DFT results

## Sb₄Se₂STe₃ (space group C2/m, No. 12)
PBE results
unit-cell volume: 627.1 Å³
number of formula units Z: 2